Crystal & Method & Power conversion efficiency under lamp illumination [%] & Fill factor (FF) under the lamp [%] & I$_{sc}$ per watt of incident lamp light [mA/W] & Open-circuit voltage under lamp illumination [V] \\
\hline
chalcopyrite ZnSiAs$_2$ & a photovoltaic cell's simulation (drift-diffusion, with HSE06's gap and AMSET on r2SCAN's bands) & 9.7 & 75 & 188 & 0.69 \\